Task: estimate the r2SCAN+rVV10 result for PbBrCl in P-62m.
Answer: net magnetic moment 0.00 μB per formula unit

Task: estimate the r²SCAN result for RbIrO3 in P63/mmc.
Answer: net magnetic moment 0.00 μB per formula unit

Task: estimate the r²SCAN result for ZnGa3ON3 in Pmn2_1, no. 31.
Answer: net magnetic moment 0.00 μB per formula unit

Q: What does r²SCAN give for Sc12Ni6Pd in Im-3, no. 204?
A: The net magnetic moment is 3.73 μB per formula unit.

Task: estimate the r²SCAN result for Fe3Pt2 in I4/mmm.
Answer: net magnetic moment 10.17 μB per formula unit

Q: What does rev-vdW-DF2 give for CeRuSbO in P4/nmm (remark: another spin order may be lower)?
A: The net magnetic moment is 0.75 μB per formula unit.

Task: estimate the r2SCAN+rVV10 result for LaWO4Cl in Pnma, no. 62.
Answer: net magnetic moment 0.00 μB per formula unit

Q: What does r²SCAN give for ZrVO3(PO4) in P2_1/c, no. 14?
A: The net magnetic moment is 0.00 μB per formula unit.

Task: estimate the r²SCAN result for Sr2Ca2Mn3F14 in P-62m (remark: another spin order may be lower).
Answer: net magnetic moment 5.00 μB per formula unit

Task: estimate the r2SCAN+rVV10 result for MgInGaTe4 in I-4.
Answer: net magnetic moment 0.00 μB per formula unit

Q: What does r²SCAN give for GaHf2N3 in P2_1/m, no. 11?
A: The net magnetic moment is 0.00 μB per formula unit.

Q: What does r2SCAN+U give for Cr3MoO8 in C2/m, no. 12?
A: The net magnetic moment is 8.00 μB per formula unit.

Q: What does r²SCAN give for YSi4 in P-3m1, no. 164?
A: The net magnetic moment is 0.00 μB per formula unit.

Task: estimate the r2SCAN+rVV10 result for Cs4Ge3I10 in I4/mmm.
Answer: net magnetic moment 0.00 μB per formula unit

Q: What does r²SCAN give for LuV(BO3)2 in R-3, no. 148 (remark: the magnetic order is undecided)?
A: The net magnetic moment is 2.0 μB per formula unit.

Task: estimate the r2SCAN+rVV10 result for Li2BiSbSe4 in R-3m, no. 166.
Answer: net magnetic moment 0.00 μB per formula unit

Q: What does vdW-DF-C09 give for Ti3Te4 in R-3m, no. 166 (remark: other calculations of this phase find no net moment)?
A: The net magnetic moment is 3.38 μB per formula unit.

Task: estimate the r2SCAN+D4 result for LaThO2(IO4) in Pc, no. 7.
Answer: net magnetic moment 0.00 μB per formula unit

Q: What does GGA-PBE give for CrPtSi in Pnma, no. 62?
A: The net magnetic moment is 0.00 μB per formula unit.

Q: What does r²SCAN give for NaPr2NbO6 in P21/c (remark: 4f moments left out)?
A: The net magnetic moment is 0.00 μB per formula unit.

Task: estimate the GGA-PBEsol result for IrNi4Ag3 in P3m1, no. 156 (remark: another spin order may be lower).
Answer: net magnetic moment 2.91 μB per formula unit

Task: estimate the r²SCAN result for Ba2SrZn2P4 in C2/m.
Answer: net magnetic moment 0.00 μB per formula unit

Task: estimate the r²SCAN result for Pb(SCN)Cl in P-1, no. 2.
Answer: net magnetic moment 0.00 μB per formula unit

Q: What does GGA-PBEsol give for garnet Li3Nd3Te2O12 (remark: 4f moments left out)?
A: The net magnetic moment is 0.00 μB per formula unit.

Task: estimate the GGA-PBE result for FeCo2Cu in P4/mmm (remark: another spin order may be lower).
Answer: net magnetic moment 5.93 μB per formula unit

Q: What does r2SCAN+rVV10 give for BiIr2O7 in Aea2, no. 41 (remark: the magnetic order is undecided)?
A: The net magnetic moment is 0.3 μB per formula unit.

Task: estimate the r²SCAN result for LaY14In in Amm2, no. 38.
Answer: net magnetic moment 1.03 μB per formula unit

Q: What does r²SCAN give for Sc3Mo8N16 in P6_3/mmc, no. 194?
A: The net magnetic moment is 0.00 μB per formula unit.

Task: estimate the r²SCAN result for LiSbTeO6 in R3, no. 146.
Answer: net magnetic moment 0.00 μB per formula unit

Q: What does GGA-PBEsol give for Bi16Te23 in C2/m, no. 12?
A: The net magnetic moment is 0.00 μB per formula unit.

Q: What does GGA-PBE give for UBeSi in P6_3/mmc, no. 194?
A: The net magnetic moment is 2.12 μB per formula unit.

Q: What does HSE give for Zr3RhO in Cmcm, no. 63?
A: The net magnetic moment is 0.00 μB per formula unit.